Calculated properties

[r2SCAN+rVV10] trigonal Y3HgTe2 (yttrium mercury telluride) (P-3m1): cell volume V (Z = 1) = 171.8 Å³
[DFT (PBEsol)] cubic Ti (Im-3m): cell volume V = 33.00 Å³, number of atoms in the cell = 2
[DFT (PBE)] rhombohedral RbO3I (R3m): cell volume V (hexagonal axes) = 297.8 Å³, number of atoms in the cell = 15
[DFT (r2SCAN)] hexagonal Au2Ga2Sb (gold gallium antimonide) (P63/mmc): cell volume V = 209.7 Å³, number of atoms in the cell = 10, volume per atom = 20.97 Å³
[hybrid DFT (HSE06)] cubic BaHfF6 (barium hafnium fluoride) (Fm-3m): cell volume V (32 atoms) = 781.8 Å³
[DFT (r2SCAN)] hexagonal AgGd3SiS7 (P63): cell volume V (Z = 2) = 505.4 Å³
[PET-OMat-S (machine-learned potential)] hexagonal ZrSiC2 (P63mc): cell volume V = 108.8 Å³, number of formula units Z = 2, volume per atom = 13.60 Å³
[WC] hexagonal FeB2 (iron boride) (P6/mmm): cell volume V (Z = 1) = 21.46 Å³